Task: estimate the HSE06 result for Fe3Zn intermetallic (No. 221).
Answer: cell volume 51.77 Å³, number of atoms in the cell 4 and volume per atom 12.94 Å³